Simulation summary

1. beta-cristobalite silicon dioxide (I-42d, tetragonal): revPBE+D3(BJ) energy relative to the rutile phase -24.23 meV/atom